With r2SCAN+rVV10, we obtain for Bi3Te2Cl10 (space group P-1) an average electron effective mass of 27.00 m_0.
Calculations on a neutral Mg-site vacancy in MgCdO2 (space group I-42d) (32 atoms per supercell) with PBEsol yield a theoretical highest occupied to lowest unoccupied eigenvalue gap of 0.000 eV.
Calculations on the Ba2AuN2 (010) surface (space group C2/c) (8.5-Å-thick slab) with r2SCAN yield an average distance from each atom to its closest neighbor of 2.180 Å, a distance between the top and bottom atomic planes of the slab of 7.267 Å and a shortest interatomic distance d_min of 1.210 Å.
With r2SCAN, we obtain for NiCu2Zn2 (space group Cmmm) a volume of 12.2 Å^3/atom.